Computed values

When BaBi₂F₁₂ [P-1, #2] is calculated with r2SCAN+rVV10, the unit cell volume (Z = 1) is 214.8 Å³.

We ran r2SCAN meta-GGA on zinc-blende ZnS [F-43m] and found that its unit cell volume (8 atoms) is 156.5 Å³.

When Ti4Si3Ge [Pmmm] is calculated with PET-MAD-S 1.6 (machine-learned potential), the unit cell volume is 118.8 Å³ and the number of formula units Z is 1.

We ran r2SCAN meta-GGA on Al2Si2O7 [C2/m] and found that its unit cell volume (22 atoms) is 215.0 Å³.

When Ga₂B₄N₃P₃ [C222, #21] is calculated with DFT-LDA, the unit cell volume is 245.8 Å³, the number of atoms in the cell is 24 and the volume per atom is 10.24 Å³.

When LiHfRhPb [F-43m, #216] is calculated with PBEsol+SOC, the unit cell volume (16 atoms) is 267.8 Å³ and the volume per atom is 16.74 Å³.

We ran r2SCAN meta-GGA on ScRu₂ [Fd-3m, #227] and found that its unit cell volume (Z = 8) is 387.4 Å³.

We ran DFT (PBEsol) on As₂O₂Te [I4/mmm, #139] and found that its unit cell volume (Z = 2) is 154.5 Å³ and its volume per atom is 15.45 Å³.

When CeFeRuP₂ [I-4m2, #119] is calculated with PET-OMat-S (machine-learned potential), the unit cell volume is 154.4 Å³ and the number of atoms in the cell is 10.

When Ti₃Zr₃VBi₂ [P-62m, #189] is calculated with PET-OMat-S (machine-learned potential), the unit cell volume (Z = 1) is 189.8 Å³ and the volume per atom is 21.09 Å³.

When BaAg₂SiSe₂Te₂ [Fmm2, #42] is calculated with r2SCAN meta-GGA, the unit cell volume is 936.9 Å³ and the number of formula units Z is 4.

When Zr₂SBr₂ [R-3m, #166] is calculated with r2SCAN+rVV10, the unit cell volume (hexagonal axes) is 346.5 Å³ and the number of formula units Z is 3.

We ran r2SCAN+SOC on Sr₄Rh₄PbSi₃ [I4mm, #107] and found that its unit cell volume is 613.9 Å³, its number of formula units Z is 2 and its volume per atom is 25.58 Å³.

We ran DFT-LDA on LaGe₂ [P6/mmm, #191] and found that its unit cell volume is 68.03 Å³, its number of atoms in the cell is 3 and its volume per atom is 22.68 Å³.

When Fe₃Co₅B₂ [P4/mbm, #127] is calculated with r2SCAN meta-GGA, the unit cell volume is 200.0 Å³ and the number of formula units Z is 2.

When AlPSe3 [R3] is calculated with r2SCAN+D3(BJ), the unit cell volume (hexagonal axes) is 679.0 Å³ and the number of formula units Z is 6.

When Sc2InN [R-3m] is calculated with MACE-MPA-0 (machine-learned potential), the unit cell volume (hexagonal axes, 12 atoms) is 208.0 Å³.

When CuC5N3H4S [P21] is calculated with PBE+D3(BJ), the unit cell volume (Z = 2) is 318.6 Å³ and the volume per atom is 11.38 Å³.

We ran MACE-MPA-0 (machine-learned potential) on CdMg3SeTe3 [Pmm2] and found that its unit cell volume is 264.9 Å³ and its number of formula units Z is 1.

When Cs₂ZnCl₂F₃ [Cmmm, #65] is calculated with r2SCAN meta-GGA, the unit cell volume is 364.5 Å³, the number of atoms in the cell is 16 and the volume per atom is 22.78 Å³.

When Pt₂CuAu₆ [C2/m, #12] is calculated with r2SCAN meta-GGA, the unit cell volume is 294.7 Å³, the number of atoms in the cell is 18 and the volume per atom is 16.37 Å³.

We ran r2SCAN meta-GGA on Ba₂GaTe₄ [P2₁/m, #11] and found that its unit cell volume is 523.8 Å³ and its number of formula units Z is 2.

We ran r2SCAN meta-GGA on LaRu3Si7 [R-3c] and found that its unit cell volume (hexagonal axes, Z = 6) is 1026 Å³.

We ran DFT (PBE) on 4H-SiC and found that its unit cell volume (8 atoms) is 83.96 Å³.

When ScV₄Ru₅ [P4/mmm, #123] is calculated with DFT (PBEsol), the unit cell volume (10 atoms) is 136.5 Å³.

We ran r2SCAN meta-GGA on Sr₂HgWO₆ [P2₁/c, #14] and found that its unit cell volume (Z = 2) is 283.8 Å³.

We ran PET-OMAD-S (machine-learned potential) on BaAl2ZrO6 [R32] and found that its unit cell volume (hexagonal axes, 30 atoms) is 323.8 Å³.

When PbGe7 [Pmm2] is calculated with DFT (PBEsol), the unit cell volume (Z = 1) is 198.7 Å³.

When NiAuSi2 [Pmn21] is calculated with PET-OMat-S (machine-learned potential), the unit cell volume (Z = 2) is 120.6 Å³ and the volume per atom is 15.08 Å³.

When Ti₆Co₅ [Cmmm, #65] is calculated with r2SCAN meta-GGA, the unit cell volume is 308.7 Å³ and the number of atoms in the cell is 22.

We ran TM on GeSi₃O₈ [Cmmm, #65] and found that its unit cell volume is 197.9 Å³ and its number of formula units Z is 2.

When Cd₄As₂Se [P-6m2, #187] is calculated with DFT (PBEsol), the unit cell volume is 200.4 Å³ and the number of atoms in the cell is 7.